DFT results

crystal & space group & functional & energy above the ground-state hull [meV atom⁻¹] & atomisation energy per atom [eV per atom] & crystal density [g/cc] \\
\hline
AgClF & C2/c & r2SCAN meta-GGA & 4 & 2.61 & 4.47 \\